Computed values

[r2SCAN+rVV10] CaMgO2 [P4/nmm]: cell volume = 100.3 Å³, number of formula units Z = 2